First-principles data

According to r2SCAN+rVV10 shifted to the HSE06 gap, Cs3Er3US8 (R-3m, #166) has a long-wavelength limit of the optical refractive index n∞ of 2.06, an optical dielectric constant of 4.26, a real part of the complex refractive index at 589 nm of 2.14, a Δn (long-wavelength limit) of 0.101, a birefringence at 589 nm of 0.133 and a photon energy at which the direct absorption coefficient reaches 1 μm⁻¹ of 2.64 eV.
According to r2SCAN+rVV10 shifted to the HSE06 gap, Sb2SeS2 (C2/m, #12) has a long-wavelength limit of the optical refractive index n∞ of 3.42, an optical dielectric constant of 11.7, a real part of the complex refractive index at 589 nm of 4.18, a Δn (long-wavelength limit) of 0.690, a birefringence at 589 nm of 1.300 and a photon energy at which the direct absorption coefficient reaches 1 μm⁻¹ of 1.50 eV.
At the r2SCAN+rVV10 shifted to the HSE06 gap level, RbPrHgSe3 (Cmcm, #63) shows a long-wavelength limit of the optical refractive index n∞ of 2.47, an optical dielectric constant of 6.08, a real part of the complex refractive index at 589 nm of 2.75, a Δn (long-wavelength limit) of 0.161, a birefringence at 589 nm of 0.192 and a photon energy at which the direct absorption coefficient reaches 1 μm⁻¹ of 2.21 eV.
According to r2SCAN shifted to the HSE06 gap+SOC, Fr2LiScF6 (Fm-3m) has a long-wavelength limit of the optical refractive index n∞ of 1.57, an optical dielectric constant of 2.46, a real part of the complex refractive index at 589 nm of 1.58, a νd of 81, a photon energy at which the direct absorption coefficient reaches 1 μm⁻¹ of 8.34 eV and a calculated E_onset − Eg of 0.08 eV.
At the r2SCAN+rVV10 shifted to the HSE06 gap level, C14H14BrNO5 (P21, #4) shows a long-wavelength limit of the optical refractive index n∞ of 1.72, an optical dielectric constant of 2.94, a real part of the complex refractive index at 589 nm of 1.75, a Δn (long-wavelength limit) of 0.237, a birefringence at 589 nm of 0.265 and a νd of 28.
At the r2SCAN shifted to the HSE06 gap level, CuPtO2 (Pmna, #53) shows a long-wavelength limit of the optical refractive index n∞ of 2.75, an optical dielectric constant of 7.54, a real part of the complex refractive index at 589 nm of 3.05, a Δn (long-wavelength limit) of 0.178, a birefringence at 589 nm of 0.268 and a photon energy at which the direct absorption coefficient reaches 1 μm⁻¹ of 2.85 eV.
At the r2SCAN shifted to the HSE06 gap level, MnGeN2 (Pna21) shows a long-wavelength limit of the optical refractive index n∞ of 2.36, an optical dielectric constant of 5.58, a real part of the complex refractive index at 589 nm of 2.46, a Δn (long-wavelength limit) of 0.023, a birefringence at 589 nm of 0.031 and a νd of 19.
At the r2SCAN+rVV10 shifted to the HSE06 gap level, ScPaS4 (C2/m, #12) shows a long-wavelength limit of the optical refractive index n∞ of 2.51, an optical dielectric constant of 6.31, a real part of the complex refractive index at 589 nm of 2.72, a Δn (long-wavelength limit) of 0.386, a birefringence at 589 nm of 0.507 and a photon energy at which the direct absorption coefficient reaches 1 μm⁻¹ of 2.68 eV.